PbZrO3 (space group R-3c) by DFT-r2SCAN -> D_calc 8.13 g/cm³, cohesive energy of the solid 6.10 eV atom⁻¹; vs experiment: PbZrO3 (Pbam): density = 8.3 g/cm³
YScSe3 (space group R3c) by r²SCAN+rVV10 -> D_calc 4.72 g/cm³, formation energy with respect to competing phases 46 meV per atom, cohesive energy of the solid 5.37 eV atom⁻¹
Mg2MnH7 (space group C2/c) by DFT-PBE -> D_calc 2.49 g/cm³, formation energy with respect to competing phases -6 meV per atom, cohesive energy of the solid 2.47 eV atom⁻¹
EuCO3 (space group R-3c) by DFT-r2SCAN -> D_calc 4.93 g/cm³, formation energy with respect to competing phases 56 meV per atom, cohesive energy of the solid 6.00 eV atom⁻¹
YRhGe (space group Pnma) by DFT-r2SCAN -> D_calc 7.83 g/cm³, formation energy with respect to competing phases -31 meV per atom, cohesive energy of the solid 5.53 eV atom⁻¹, density of states at the Fermi level 0.40 per eV per atom
ZnWO4 (space group P3_121) by DFT-r2SCAN -> D_calc 4.78 g/cm³, formation energy with respect to competing phases 78 meV per atom, cohesive energy of the solid 5.53 eV atom⁻¹; vs experiment: ZnWO4 (wolframite, P2/c): density = 7.872 g/cm³ (298 K, X-ray diffraction)
BSeBr (space group Pnma) by DFT-r2SCAN -> D_calc 3.45 g/cm³, cohesive energy of the solid 3.68 eV atom⁻¹
CaLa4MgAg4 (space group P4/m) by DFT-r2SCAN -> D_calc 6.00 g/cm³, formation energy with respect to competing phases -7 meV per atom, cohesive energy of the solid 3.36 eV atom⁻¹, density of states at the Fermi level 0.89 per eV per atom
KFeCl3 (space group Pnma) by r²SCAN+U -> D_calc 2.80 g/cm³, formation energy with respect to competing phases -27 meV per atom
W2Os2Al11 (space group P-1) by DFT-r2SCAN -> D_calc 7.65 g/cm³, formation energy with respect to competing phases 39 meV per atom, cohesive energy of the solid 5.11 eV atom⁻¹, density of states at the Fermi level 0.27 per eV per atom
PaHfTc2 (space group Fm-3m) by DFT-r2SCAN -> D_calc 13.43 g/cm³, cohesive energy of the solid 6.70 eV atom⁻¹, density of states at the Fermi level 0.63 per eV per atom
LiRh2Pb (space group Fm-3m) by DFT-r2SCAN -> D_calc 11.33 g/cm³, cohesive energy of the solid 4.09 eV atom⁻¹, density of states at the Fermi level 0.34 per eV per atom
LaYCo10 (space group P6/mmm) by DFT-r2SCAN -> D_calc 7.90 g/cm³, formation energy with respect to competing phases 46 meV per atom, cohesive energy of the solid 4.63 eV atom⁻¹, density of states at the Fermi level 0.75 per eV per atom
LaOsN2 (space group P4/mmm) by DFT-r2SCAN -> D_calc 10.35 g/cm³, formation energy with respect to competing phases -55 meV per atom, cohesive energy of the solid 6.29 eV atom⁻¹, density of states at the Fermi level 0.31 per eV per atom
Cs2TeO3 (space group P321) by DFT-PBE -> D_calc 4.34 g/cm³, formation energy with respect to competing phases -125 meV per atom, cohesive energy of the solid 3.68 eV atom⁻¹
NaPF6 (space group P2_1/c) by DFT-r2SCAN -> D_calc 2.67 g/cm³, formation energy with respect to competing phases -125 meV per atom, cohesive energy of the solid 4.17 eV atom⁻¹; vs experiment: NaPF6 (Fm-3m): density = 2.369 g/cm³ (298 K)
Hf2Zr3Ir3N (space group P6_3/mcm) by DFT-r2SCAN -> D_calc 13.26 g/cm³, formation energy with respect to competing phases 45 meV per atom, cohesive energy of the solid 7.36 eV atom⁻¹, density of states at the Fermi level 0.79 per eV per atom
EuBi2O4Cl (space group P4/mmm) by r²SCAN+rVV10 -> D_calc 8.29 g/cm³, formation energy with respect to competing phases -90 meV per atom, cohesive energy of the solid 4.62 eV atom⁻¹
BaLaPt2 (space group Pmmn) by DFT-r2SCAN -> D_calc 10.06 g/cm³, cohesive energy of the solid 5.40 eV atom⁻¹, density of states at the Fermi level 0.593 per eV per atom
K4NaNb3O10 (space group Cm) by DFT-r2SCAN -> D_calc 3.37 g/cm³, formation energy with respect to competing phases 99 meV per atom, cohesive energy of the solid 5.41 eV atom⁻¹
VGeSb (space group P4/nmm) by DFT-r2SCAN -> D_calc 7.86 g/cm³, formation energy with respect to competing phases 60 meV per atom, cohesive energy of the solid 3.86 eV atom⁻¹, density of states at the Fermi level 0.26 per eV per atom
Na2CaTa2O7 (space group I4/mmm) by DFT-r2SCAN -> D_calc 5.91 g/cm³, formation energy with respect to competing phases 54 meV per atom, cohesive energy of the solid 6.26 eV atom⁻¹
K8Fe3S8 (space group C2) by DFT-r2SCAN -> D_calc 2.33 g/cm³, formation energy with respect to competing phases 16 meV per atom, cohesive energy of the solid 3.51 eV atom⁻¹
LuNiAl (space group Pnma) by DFT-r2SCAN -> D_calc 8.50 g/cm³, formation energy with respect to competing phases -14 meV per atom, cohesive energy of the solid 4.83 eV atom⁻¹, density of states at the Fermi level 0.42 per eV per atom